Simulation summary

Calculations on triclinic C7H14ClN10NdO6 (space group P-1) with r2SCAN+rVV10 (remark: 4f levels left out) yield an electron affinity of an isolated layer of 1.69 eV, a layer thickness d (between outermost atomic centres) of 9.25 Å, an interlayer distance in the bulk crystal of 8.40 Å and a shortest interatomic distance between layers of 1.87 Å.